First-principles data

Mg2Ge3O8 (C2/m), N on O's site, site 4i at 0.1 0 0.37 / r²SCAN with HSE06 band edges (remark: further charges may be stable) / no. of unpaired electrons for defect charge 0 1 / no. of unpaired electrons for defect charge -1 0.00
ScGeSbO6 (P42nm), O vacancy, site 4c at 0.21 0.21 0.83 / r²SCAN with HSE06 band edges (remark: further charges may be stable) / no. of unpaired electrons for defect charge +2 0.00 / no. of unpaired electrons for defect charge +1 1 / no. of unpaired electrons for defect charge 0 0.00
Ba2WO3F4 (Cc), H_i / r²SCAN with HSE06 band edges / no. of unpaired electrons for defect charge +1 0.00 / no. of unpaired electrons for defect charge 0 1
Ca3AlP3 (Pnma), V_P, on the 4c site with fractional coordinates (0.24, 0.25, 0.63) / r²SCAN with HSE06 band edges (remark: further charges may be stable) / no. of unpaired electrons for defect charge +3 0.00 / no. of unpaired electrons for defect charge +2 1 / no. of unpaired electrons for defect charge +1 0.00
CaAl2SiO6 (Cc), F_O, crystallographic site 4a located at 0.37, 0.22, 0.08 / r²SCAN with HSE06 band edges / no. of unpaired electrons for defect charge +1 0.00 / no. of unpaired electrons for defect charge 0 1 / no. of unpaired electrons for defect charge -1 0.00
Dy2OS2 (Pnma), V_O / r²SCAN with HSE06 band edges (remark: further charges may be stable) / no. of unpaired electrons for defect charge +2 0.00 / no. of unpaired electrons for defect charge +1 1 / no. of unpaired electrons for defect charge 0 0.00
ordered Ga1.5Al0.5O3 (R-3), V_Al / r²SCAN with HSE06 band edges / no. of unpaired electrons for defect charge -2 1 / no. of unpaired electrons for defect charge -3 0.00
natrotantite (Na2Ta4O11), C_O, Wyckoff position 18e at (0.75, 0, 0.25) / r²SCAN with HSE06 band edges / no. of unpaired electrons for defect charge +4 0.00 / no. of unpaired electrons for defect charge +2 0.00 / no. of unpaired electrons for defect charge +1 1 / no. of unpaired electrons for defect charge 0 0.00 / no. of unpaired electrons for defect charge -2 0.00